DFT results

Formula  Theory  Remark  Result
amorphous silicon yttrium calcium oxynitride (Y/(Si+Y+Ca) = 0.18, Ca/(Si+Y+Ca) = 0.05, N/(N+O) = 0.43)  r2SCAN+rVV10  a learned potential made the glass; this method failed its lab check; its conductivities tend to be low  vibrational thermal conductivity at 600 K in the Allen–Feldman model 1.08 W/m·K
amorphous Zn0.33Ga0.3In0.23Al0.14O1.33  r2SCAN+rVV10  a learned potential made the glass; this method failed its lab check; its conductivities tend to be low  vibrational thermal conductivity at 100 K in the Allen–Feldman model 0.432 W/m·K; vibrational thermal conductivity at 150 K in the Allen–Feldman model 0.560 W/m·K; vibrational thermal conductivity at 200 K in the Allen–Feldman model 0.645 W/m·K; vibrational thermal conductivity at 250 K in the Allen–Feldman model 0.704 W/m·K; vibrational thermal conductivity at 400 K in the Allen–Feldman model 0.797 W/m·K; vibrational thermal conductivity at 500 K in the Allen–Feldman model 0.826 W/m·K
amorphous Ta0.59Y0.35Ti0.06O2.12  r2SCAN+rVV10  a learned potential made the glass; this method failed its lab check; its conductivities tend to be low  vibrational thermal conductivity at 600 K in the Allen–Feldman model 0.905 W/m·K
amorphous C3H2 (ρ = 1.812 g/cm³)  r2SCAN+rVV10  a learned potential made the glass; this method failed its lab check; its conductivities tend to be low  vibrational thermal conductivity at 100 K in the Allen–Feldman model 0.362 W/m·K; vibrational thermal conductivity at 150 K in the Allen–Feldman model 0.563 W/m·K; vibrational thermal conductivity at 200 K in the Allen–Feldman model 0.736 W/m·K; vibrational thermal conductivity at 250 K in the Allen–Feldman model 0.881 W/m·K; vibrational thermal conductivity at 400 K in the Allen–Feldman model 1.19 W/m·K; vibrational thermal conductivity at 500 K in the Allen–Feldman model 1.31 W/m·K
amorphous Si0.71Ba0.29O1.71  r2SCAN+rVV10  a learned potential made the glass; this method failed its lab check; its conductivities tend to be low  vibrational thermal conductivity at 600 K in the Allen–Feldman model 0.718 W/m·K
amorphous Sn0.79Ga0.21O1.9  r2SCAN+rVV10  a learned potential made the glass; this method failed its lab check; its conductivities tend to be low  vibrational thermal conductivity at 600 K in the Allen–Feldman model 0.985 W/m·K
amorphous Hf85La15 oxide  r2SCAN+rVV10  a learned potential made the glass; this method failed its lab check; its conductivities tend to be low  vibrational thermal conductivity at 600 K in the Allen–Feldman model 0.964 W/m·K
amorphous Si0.37B0.33Al0.3O1.69  r2SCAN+rVV10  a learned potential made the glass; this method failed its lab check; its conductivities tend to be low  vibrational thermal conductivity at 600 K in the Allen–Feldman model 0.986 W/m·K
amorphous In0.66Si0.22Ge0.12O1.67  r2SCAN+rVV10  a learned potential made the glass; this method failed its lab check; its conductivities tend to be low  vibrational thermal conductivity at 100 K in the Allen–Feldman model 0.384 W/m·K; vibrational thermal conductivity at 150 K in the Allen–Feldman model 0.491 W/m·K; vibrational thermal conductivity at 200 K in the Allen–Feldman model 0.561 W/m·K; vibrational thermal conductivity at 250 K in the Allen–Feldman model 0.609 W/m·K; vibrational thermal conductivity at 400 K in the Allen–Feldman model 0.682 W/m·K; vibrational thermal conductivity at 500 K in the Allen–Feldman model 0.705 W/m·K
amorphous Zn0.55In0.37Sn0.08Ox  r2SCAN+rVV10  a learned potential made the glass; this method failed its lab check; its conductivities tend to be low  vibrational thermal conductivity at 100 K in the Allen–Feldman model 0.452 W/m·K; vibrational thermal conductivity at 150 K in the Allen–Feldman model 0.584 W/m·K; vibrational thermal conductivity at 200 K in the Allen–Feldman model 0.673 W/m·K; vibrational thermal conductivity at 250 K in the Allen–Feldman model 0.733 W/m·K; vibrational thermal conductivity at 400 K in the Allen–Feldman model 0.823 W/m·K; vibrational thermal conductivity at 500 K in the Allen–Feldman model 0.849 W/m·K
amorphous Sn0.71Ge0.15Ga0.14O1.93  r2SCAN+rVV10  a learned potential made the glass; this method failed its lab check; its conductivities tend to be low  vibrational thermal conductivity at 100 K in the Allen–Feldman model 0.417 W/m·K; vibrational thermal conductivity at 150 K in the Allen–Feldman model 0.555 W/m·K; vibrational thermal conductivity at 200 K in the Allen–Feldman model 0.650 W/m·K; vibrational thermal conductivity at 250 K in the Allen–Feldman model 0.716 W/m·K; vibrational thermal conductivity at 400 K in the Allen–Feldman model 0.821 W/m·K; vibrational thermal conductivity at 500 K in the Allen–Feldman model 0.854 W/m·K
amorphous Ge0.18As0.05Te0.4S0.37  r2SCAN+rVV10  a learned potential made the glass; the alloy has partly unmixed; this method failed its lab check; its conductivities tend to be low  vibrational thermal conductivity at 600 K in the Allen–Feldman model 0.136 W/m·K
amorphous Nb0.35Ta0.24Ti0.16Te0.25O2.29  r2SCAN+rVV10  a learned potential made the glass; this method failed its lab check; its conductivities tend to be low  vibrational thermal conductivity at 600 K in the Allen–Feldman model 0.784 W/m·K
amorphous In0.89Si0.11O1.55  r2SCAN+rVV10  a learned potential made the glass; this method failed its lab check; its conductivities tend to be low  vibrational thermal conductivity at 100 K in the Allen–Feldman model 0.421 W/m·K; vibrational thermal conductivity at 150 K in the Allen–Feldman model 0.544 W/m·K; vibrational thermal conductivity at 200 K in the Allen–Feldman model 0.627 W/m·K; vibrational thermal conductivity at 250 K in the Allen–Feldman model 0.682 W/m·K; vibrational thermal conductivity at 400 K in the Allen–Feldman model 0.766 W/m·K; vibrational thermal conductivity at 500 K in the Allen–Feldman model 0.790 W/m·K
amorphous Zn0.68In0.32Ox  r2SCAN+rVV10  a learned potential made the glass; this method failed its lab check; its conductivities tend to be low  vibrational thermal conductivity at 600 K in the Allen–Feldman model 0.878 W/m·K
amorphous Zr72Si21Al7 oxide  r2SCAN+rVV10  a learned potential made the glass; this method failed its lab check; its conductivities tend to be low  vibrational thermal conductivity at 100 K in the Allen–Feldman model 0.462 W/m·K; vibrational thermal conductivity at 150 K in the Allen–Feldman model 0.656 W/m·K; vibrational thermal conductivity at 200 K in the Allen–Feldman model 0.794 W/m·K; vibrational thermal conductivity at 250 K in the Allen–Feldman model 0.892 W/m·K; vibrational thermal conductivity at 400 K in the Allen–Feldman model 1.05 W/m·K; vibrational thermal conductivity at 500 K in the Allen–Feldman model 1.10 W/m·K
amorphous Zn40Al31Ga29 oxide  r2SCAN+rVV10  a learned potential made the glass; this method failed its lab check; its conductivities tend to be low  vibrational thermal conductivity at 600 K in the Allen–Feldman model 0.938 W/m·K
amorphous In64Ge30Sn6 oxide  r2SCAN+rVV10  a learned potential made the glass; this method failed its lab check; its conductivities tend to be low  vibrational thermal conductivity at 100 K in the Allen–Feldman model 0.413 W/m·K; vibrational thermal conductivity at 150 K in the Allen–Feldman model 0.535 W/m·K; vibrational thermal conductivity at 200 K in the Allen–Feldman model 0.616 W/m·K; vibrational thermal conductivity at 250 K in the Allen–Feldman model 0.672 W/m·K; vibrational thermal conductivity at 400 K in the Allen–Feldman model 0.759 W/m·K; vibrational thermal conductivity at 500 K in the Allen–Feldman model 0.785 W/m·K
amorphous aluminum silicon oxynitride (Si/(Al+Si) = 0.49, N/(N+O) = 0.43)  r2SCAN+rVV10  a learned potential made the glass; this method failed its lab check; its conductivities tend to be low  vibrational thermal conductivity at 600 K in the Allen–Feldman model 1.61 W/m·K
amorphous La0.6Zr0.4O1.7  r2SCAN+rVV10  a learned potential made the glass; this method failed its lab check; its conductivities tend to be low  vibrational thermal conductivity at 100 K in the Allen–Feldman model 0.434 W/m·K; vibrational thermal conductivity at 150 K in the Allen–Feldman model 0.584 W/m·K; vibrational thermal conductivity at 200 K in the Allen–Feldman model 0.686 W/m·K; vibrational thermal conductivity at 250 K in the Allen–Feldman model 0.754 W/m·K; vibrational thermal conductivity at 400 K in the Allen–Feldman model 0.853 W/m·K; vibrational thermal conductivity at 500 K in the Allen–Feldman model 0.881 W/m·K
amorphous Ge0.2As0.45Se0.35  r2SCAN+rVV10  a learned potential made the glass; this method failed its lab check; its conductivities tend to be low  vibrational thermal conductivity at 100 K in the Allen–Feldman model 0.152 W/m·K; vibrational thermal conductivity at 150 K in the Allen–Feldman model 0.163 W/m·K; vibrational thermal conductivity at 200 K in the Allen–Feldman model 0.167 W/m·K; vibrational thermal conductivity at 250 K in the Allen–Feldman model 0.169 W/m·K; vibrational thermal conductivity at 400 K in the Allen–Feldman model 0.172 W/m·K; vibrational thermal conductivity at 500 K in the Allen–Feldman model 0.173 W/m·K
amorphous Sn29In28Al25Zn18 oxide  r2SCAN+rVV10  a learned potential made the glass; this method failed its lab check; its conductivities tend to be low  vibrational thermal conductivity at 100 K in the Allen–Feldman model 0.429 W/m·K; vibrational thermal conductivity at 150 K in the Allen–Feldman model 0.574 W/m·K; vibrational thermal conductivity at 200 K in the Allen–Feldman model 0.677 W/m·K; vibrational thermal conductivity at 250 K in the Allen–Feldman model 0.751 W/m·K; vibrational thermal conductivity at 400 K in the Allen–Feldman model 0.868 W/m·K; vibrational thermal conductivity at 500 K in the Allen–Feldman model 0.905 W/m·K